HSE06+SOC gives Be₂GeSiAs₄ [I4̄] an intrinsic a-axis thermopower at 600 K of -36 uV/K, an intrinsic a-axis thermopower at 900 K of 32 uV/K, a Seebeck tensor component Scc at 600 K without doping of 157 uV/K and a Seebeck tensor component Scc at 900 K without doping of 187 uV/K.
HSE06 gives ZrNbMoO6(AsO4) [P42] (carriers: holes) a smallest eigenvalue of the HSE06 hole effective mass tensor of 0.20 mₑ, an assured valence-band density of states effective mass at the HSE06 level of 2.89 mₑ, a p-type Fermi surface complexity factor calculated with the HSE06 hybrid functional of 20.4, an assured hole Fermi surface complexity factor (HSE06) of 11.2 and a HSE06 minimum direct VB1–VB2 splitting near the VBM of 0.29 eV.
r2SCAN+rVV10 gives Cs3Rb5H8 [R-3m] a B/G of 1.47, a speed of sound (longitudinal) of 2.71 km s⁻¹, a transverse speed of sound of 1.62 km s⁻¹, a Debye-averaged speed of sound of 1.79 km s⁻¹, a θD of 175 K and an amorphous limit of the lattice thermal conductivity of 0.36 W/mK.
r2SCAN predicts that Ti6InGa [Pm-3] has a Ga 4s orbital occupancy per atom of 1.2, a DOS-weighted average of E − EF over occupied Ga 4s states of -6.89 eV, a Ga 4p orbital occupancy per atom of 2.8 and a DOS-weighted average of E − EF over occupied Ga 4p states of -2.45 eV.
r2SCAN+rVV10 gives amorphous Ge-Te-Se (33 at.% Te and 28 at.% Se, balance Ge) (remark: a learned potential made the glass) a volumetric mass density of 5.029 g/cm³, a modulus of elasticity in tension of 23.048 GPa, a mean coordination number of 2.777, an avg. bond length of 2.545 Å and a ΔEf of -0.058 eV atom⁻¹.
r2SCAN+rVV10 with HSE06 band edges predicts that the monoclinic Ca₃WO₆(001)/tetragonal GdVO₄(110) interface (remark: 4f levels left out) has a band offset VBM(film) − VBM(substrate) of 1.05 eV and a band offset CBM(film) − CBM(substrate) of 1.21 eV.
r2SCAN gives Ir₃RhSr₂Sb₄ [P4̄m2] a maximum ρλ over the transport axes of 121 ×10⁻¹⁶ Ω m² and a current spin polarization of 7 %.
r2SCAN gives AlNb₅As₂ [I4/mcm] a Nb 4d orbital occupancy per atom of 4.4, a DOS-weighted average of E − EF over occupied Nb 4d states of -2.44 eV, an Al 3p orbital occupancy per atom of 2.2, a DOS-weighted average of E − EF over occupied Al 3p states of -3.20 eV, an As 4s orbital occupancy per atom of 1.4 and a DOS-weighted average of E − EF over occupied As 4s states of -12.37 eV.
HSE06 gives La₃RbF₁₀ [Fm3̄m] a calculated lowest direct bandgap of 8.75 eV and a calculated fundamental gap including spin–orbit effects of 8.71 eV.
HSE06 gives Sn₂PbSe₃ [Immm] a calculated band gap Eg of 0.00 eV.
r2SCAN gives amorphous Fe-Si-Nb (17 at.% Si and 10 at.% Nb, balance Fe) (remark: a learned potential made the glass) a volumetric mass density of 7.279 g/cm³, a mean coordination number of 12.535, an avg. bond length of 2.614 Å and a ΔEf of -0.036 eV atom⁻¹.
r2SCAN gives the (100) surface of DyB₂C₂ [P4/mbm] (a half-occupied layer of Dy termination above B) a Dy surface-atom displacement along the outward normal, referenced to the slab center of -0.20 Å.
r2SCAN+rVV10 predicts that amorphous Sb23Ge9In5Se63 (remark: a learned potential made the glass; this method failed its lab check; its conductivities tend to be low) has a κAF(600 K) of 0.160 W/mK.
SevenNet-l3i5 (machine-learned potential) gives Sr2SeTe [R3m] a total energy with respect to the P4/mmm structure of 14.51 meV/atom.
r2SCAN+rVV10 with HSE06 band edges gives the Al_{In} defect in AlIn₇As₈ [F4̄3m] (lattice site 4a (0 0 0), growth environment most favourable for its incorporation) a defect formation energy with EF halfway between the VBM and CBM of -0.04 eV.
r2SCAN with HSE06 band edges gives the Zr_{Sc} defect in GaScCu₂O₄ [P3̄m1] (growth conditions giving the lowest defect formation energy) a defect formation energy with EF halfway between the VBM and CBM of 1.31 eV.
r2SCAN with HSE06 band edges gives interstitial O in BaHf(PO4)2 [C2/m] (in the growth that favours it most) (remark: further charges may be stable) a defect formation energy with EF halfway between the VBM and CBM of 2.92 eV.
r2SCAN+U predicts that KFePaO5 [C2/c] has an E(VB) − E(VB−1) in the spin channel of the valence-band maximum of 0.06 eV.
r2SCAN gives V4C2PS [P-6m2] a bare conduction-electron plasma energy Ep of 4.02 eV, a minimum Drude plasma frequency over polarization directions of 3.95 eV, a lowest plasmon energy ħω_pl of 23.44 eV, a solar absorptance of an opaque sample of 42 %, a luminous transmittance of a 10 nm thick film of 26 % and a width of the hyperbolic region of 0.00 eV.
r2SCAN+rVV10 with HSE06 band edges predicts that P4/nmm SnO(001) on Pbca PdSe2(001) has a band offset VBM(film) − VBM(substrate) of 0.06 eV.
HSE06 gives the (001) surface of NiSi₃P₄ [I4̄2m] (NiSi termination above 2 P, from the bulk band edges) a surface electron affinity of 3.71 eV.
r2SCAN predicts that Sc2ReB6 [Pbam] has a maximum ρλ over the transport axes of 65.9 ×10⁻¹⁶ Ω m².
r2SCAN+SOC gives FeCo₃N₄ [I4̄2m] an orbital moment of Fe for c-axis magnetisation of 0.000 Bohr magnetons and a local orbital moment on Fe for spin quantisation along the a axis of 0.007 Bohr magnetons.
r2SCAN gives B2 AlPd [Pm3̄m] a N(E) within ~0.4 eV of EF of 0.292 states/eV per atom.
LDA (VWN) gives CsPdBr3 [C2/c] (remark: doubtful) a hole effective mass (harmonic mean over directions) of 3.183 mₑ.
r2SCAN gives Na3Ge3TaSi2O14 [P1] a bulk modulus B0 of 85 GPa.
PBEsol gives A15 SnMo₃ [Pm3̄n] a min. optical phonon freq. at Γ (imag. as negative) of 105.5 cm-1.
HSE06 predicts that O-vacancy-assisted migration of O-site N in TiO₂ (titanium dioxide) [I4₁/amd] (anatase, q = +1) (remark: The lowest form's or the saddle's largest moves, in the smaller cell and then in HSE06, add up to over 0.8 Å, so HSE06's value is less sure) has a migration energy along [0 1 0] of 1.80 eV and a maximum saddle-point energy of jumps in which the solute moves of 0.50 eV.
DD-RSH-CAM predicts that O vacancy in KIO4 [I41/a] (remark: further charges may be stable) has a (0/+1) CTL above the VBM of 2.69 eV and a (0/+1) CTL below the CBM of 4.81 eV.
r2SCAN predicts that GaCu₂NiY [Imm2] has an average volume per atom of 15.8 Å^3/atom.
r2SCAN predicts that AuPdRhY [Pmmm] has a second-order elastic constant C11 of 203 GPa, a second-order elastic constant C12 of 125 GPa, a second-order elastic constant C13 of 116 GPa, a second-order elastic constant C22 of 207 GPa, a second-order elastic constant C23 of 112 GPa and a second-order elastic constant C33 of 204 GPa.
r2SCAN predicts that the (100) surface of orthorhombic distrontium germanide [Pnma] (Sr termination above Sr, from the bulk band edges) has a surface ionisation energy of 2.29 eV.